Simulation summary

compound, symmetry, system, functional, remark, E_form [eV]
Al6As5Sb, No. 25, "neutral As-on-Sb antisite defect, 48 atoms per supercell, pure elements as reference", r²SCAN+rVV10, -, -0.9
La3Mg2Au3Tl, No. 38, "neutral Mg vacancy, Mg-rich chemical potentials", r²SCAN, -, 1.5
Cu8Si, No. 139, "neutral Si vacancy, Si-rich chemical potentials", r²SCAN, -, 1.1
HfZrTa2Te8, No. 164, "neutral interstitial Te, 36 atoms per supercell, pure elements as reference", r²SCAN+rVV10, "doubtful: the cells may differ in a second way, such as a distortion that only some of them made, so their differences needn't come from the stated change", 1.7
potassium calcium trichloride, No. 63, "neutral Cl vacancy (site 1 of 2), 30 atoms per supercell, pure elements as reference", r²SCAN, -, 4.9
HfZrBi, No. 107, "neutral Bi vacancy, 27 atoms per supercell, pure elements as reference", PET-MAD-S 1.6 (machine-learned potential), -, 2.8
Cs2MgPb, Cmcm, "neutral Pb vacancy, 32-atom cell, from the pure elements", MS1, doubtful: it includes the strain energy of another functional's geometry, 1.7
Ru6Al5P, No. 71, "neutral Ru vacancy (next to 7 Al, 1 P and 6 Ru), 24 atoms per supercell, pure elements as reference", PET-OMat-S (machine-learned potential), -, 1.7